First-principles data

compound & symmetry & functional & result \\
\hline
rubidium lanthanum fluoride (Rb₃LaF₇) & Cm, monoclinic & r2SCAN & energy above hull (E_hull) 88 meV/atom; energy of cohesion 4.30 eV per atom; D(E_F) 0.23 per eV per atom; bare Sommerfeld coefficient 6.1 mJ/(mol K²); crystallographic density D_x 3.70 g cm⁻³ \\
calcium palladium indium boride (Ca₂Pd₆InB) & C2/m, monoclinic & r2SCAN & energy above hull (E_hull) 95 meV/atom; energy of cohesion 4.34 eV per atom; D(E_F) 0.34 per eV per atom; bare Sommerfeld coefficient 8.0 mJ/(mol K²); crystallographic density D_x 7.44 g cm⁻³ \\
Cu₆GaAl intermetallic & P6̄m2, hexagonal & r2SCAN & energy above hull (E_hull) 4 meV/atom; energy of cohesion 3.87 eV per atom; D(E_F) 0.31 per eV per atom; bare Sommerfeld coefficient 5.76 mJ/(mol K²); crystallographic density D_x 8.20 g cm⁻³ \\
ScZr2Te4 & C2/m & r2SCAN+rVV10 & energy above hull (E_hull) 6 meV/atom; energy of cohesion 4.94 eV per atom; D(E_F) 0.46 per eV per atom; bare Sommerfeld coefficient 7.63 mJ/(mol K²); crystallographic density D_x 6.37 g cm⁻³; heat of formation with spin-orbit effects included -1.193 eV per atom \\
strontium scandium bismuth arsenide (Sr₂Sc₂Bi₂As) & I4/mmm, tetragonal & r2SCAN+rVV10 & energy above hull (E_hull) 82 meV/atom; energy of cohesion 4.02 eV per atom; D(E_F) 0.74 per eV per atom; bare Sommerfeld coefficient 12.18 mJ/(mol K²); crystallographic density D_x 5.79 g cm⁻³; heat of formation with spin-orbit effects included -1.075 eV per atom \\
titanium gallium germanide (Ti₅Ga₂Ge) & I4/mcm, tetragonal & r2SCAN & energy above hull (E_hull) 55 meV/atom; energy of cohesion 4.66 eV per atom; D(E_F) 0.61 per eV per atom; bare Sommerfeld coefficient 11.44 mJ/(mol K²); crystallographic density D_x 5.71 g cm⁻³ \\
ScTi₂Ru₃ intermetallic & P4/mmm, tetragonal & r2SCAN & energy above hull (E_hull) 0.0 meV/atom; energy of cohesion 6.15 eV per atom; D(E_F) 0.31 per eV per atom; bare Sommerfeld coefficient 4.38 mJ/(mol K²); crystallographic density D_x 8.18 g cm⁻³ \\
lanthanum nickel protactinium sulfide (La₂NiPaS₅) & Cmc2₁, orthorhombic & r2SCAN & energy above hull (E_hull) 81 meV/atom; energy of cohesion 5.75 eV per atom; D(E_F) 0.14 per eV per atom; bare Sommerfeld coefficient 2.97 mJ/(mol K²); crystallographic density D_x 6.12 g cm⁻³; heat of formation with spin-orbit effects included -2.009 eV per atom \\
La₅Fe₂Al₃ intermetallic & Cmcm, orthorhombic & r2SCAN & energy above hull (E_hull) 97 meV/atom; energy of cohesion 4.17 eV per atom; D(E_F) 0.79 per eV per atom; bare Sommerfeld coefficient 18.5 mJ/(mol K²); crystallographic density D_x 5.54 g cm⁻³ \\
Ti4GaSi7 & I-4m2 & r2SCAN & energy above hull (E_hull) 0.0 meV/atom; energy of cohesion 5.07 eV per atom; D(E_F) 0.26 per eV per atom; bare Sommerfeld coefficient 7.3 mJ/(mol K²); crystallographic density D_x 4.41 g cm⁻³ \\
palladium tin germanide (Pd₄SnGe) & Pnma, orthorhombic & r2SCAN & energy above hull (E_hull) 11 meV/atom; energy of cohesion 4.45 eV per atom; D(E_F) 0.20 per eV per atom; bare Sommerfeld coefficient 2.76 mJ/(mol K²); crystallographic density D_x 10.59 g cm⁻³; heat of formation with spin-orbit effects included -0.523 eV per atom \\
ScAg₂Zn intermetallic & F4̄3m, cubic & r2SCAN & energy above hull (E_hull) 85 meV/atom; energy of cohesion 3.01 eV per atom; D(E_F) 0.65 per eV per atom; bare Sommerfeld coefficient 6.16 mJ/(mol K²); crystallographic density D_x 7.77 g cm⁻³ \\
Sc₂Zn₃ intermetallic & Cmcm, orthorhombic & r2SCAN & energy above hull (E_hull) 34 meV/atom; energy of cohesion 2.87 eV per atom; D(E_F) 0.57 per eV per atom; bare Sommerfeld coefficient 6.70 mJ/(mol K²); crystallographic density D_x 5.30 g cm⁻³ \\
FeRh₂Ir intermetallic & I4̄m2, tetragonal & r2SCAN & energy above hull (E_hull) 35 meV/atom; energy of cohesion 5.77 eV per atom; D(E_F) 0.71 per eV per atom; bare Sommerfeld coefficient 6.72 mJ/(mol K²); crystallographic density D_x 13.92 g cm⁻³; heat of formation with spin-orbit effects included -0.102 eV per atom \\
Ti3CoPd2 & P4/mmm & r2SCAN & energy above hull (E_hull) 29 meV/atom; energy of cohesion 4.97 eV per atom; D(E_F) 0.84 per eV per atom; bare Sommerfeld coefficient 11.82 mJ/(mol K²); crystallographic density D_x 7.73 g cm⁻³ \\
CuAg₄Ga₇ intermetallic & P3̄m1, trigonal & r2SCAN & energy above hull (E_hull) 83 meV/atom; energy of cohesion 2.89 eV per atom; D(E_F) 0.27 per eV per atom; bare Sommerfeld coefficient 7.7 mJ/(mol K²); crystallographic density D_x 8.23 g cm⁻³ \\